DFT-r2SCAN run on Cr3GeN (P-42_1m) finished: magnetic moment per atom = 0.00 μB per atom
r2SCAN+rVV10 run on Ac2SnI2 (R-3m) finished: per-atom electron population of the occupied Ac(6d) states = 1.9, per-atom electron population of the occupied Ac(5f) states = 0.3, occupied Ac 5f band center relative to the valence band maximum = -2.09 eV, per-atom electron population of the occupied Sn(5s) states = 1.3, occupied Sn 5s band center relative to the valence band maximum = -6.18 eV, per-atom electron population of the occupied Sn(5p) states = 3.2